Computed values

With DD-RSH-CAM, we obtain for Nb on Zr's site in HfZr3O8 (I-42m) (site 4d at 0 0.5 0.25) a full width at half maximum of the emission band at 300 K for hole capture at charge 0 of 0.74 eV.